Computed values

- Ag2SbBr5 [Cm, No. 8]: r2SCAN+rVV10 shifted to the HSE06 gap direct absorption onset at α = 1 μm⁻¹ 3.23 eV, calculated absorption onset relative to the band gap 0.37 eV, direct absorption onset at α = 10 μm⁻¹ 3.91 eV, coefficient of direct absorption for 589 nm light 0.00 per μm, ideal solar cell efficiency for a 0.5 μm thick absorber with direct absorption only 2.5 %